First-principles data

orthorhombic CaPbCu$_2$As$_2$F$_2$ (space group Imma) by DFT (r2SCAN) → unit cell volume 559.6 Å³, number of atoms in the cell 32
tetragonal ScFeGe (space group P4/nmm) by DFT (r2SCAN) → unit cell volume (Z = 2) 99.72 Å³